compound & symmetry & case & method & result \\
\hline
SrAlSi (strontium aluminum silicide) & P-6m2 & - & DFT (r2SCAN) & N(EF) 0.41 per eV per atom \\
AgCd2AlS4 (silver cadmium aluminum sulfide) & I-42m & electron transport & r2SCAN+SOC & largest ratio of power factor to scattering time at 300 K 1.8 ×10¹⁰ W/(m K² s); largest ratio of power factor to scattering time at 600 K 5.0 ×10¹⁰ W/(m K² s); largest ratio of power factor to scattering time at 900 K 9.0 ×10¹⁰ W/(m K² s) \\